La4Ir3Ge (Pmm2); r²SCAN; a-axis lattice constant: 4.201 Å; b-axis lattice constant: 4.360 Å; unit cell dimension c: 10.81 Å; density: 10.10 g/cm3; ⟨dNN⟩: 2.852 Å; shortest Ge–X distance (X in the first shell): 2.597 Å
V3TiC2As2 (P3m1); r²SCAN; resistivity–mean free path product along the worst axis: 21.1 ×10⁻¹⁶ Ω m²
C15H13N3O5SZn (P-1); r2SCAN+rVV10; Vzz at the Zn nucleus: 4.06 ×10²¹ V/m²; quadrupole asymmetry parameter for zinc: 0.84; unsigned quadrupole coupling constant (QCC) of Zn: 12.0 MHz; max. NQR freq. (Zn): 3.25 MHz; Vzz at the S nucleus: -3.15 ×10²¹ V/m²; quadrupole asymmetry parameter for sulfur: 0.93
LaY5Ta2O14 (P1), close pair; HSE (remark: doubtful: the reference from which the result counts may be unsound); pairwise interaction energy ΔE_int (positive = repulsive): 0.585 eV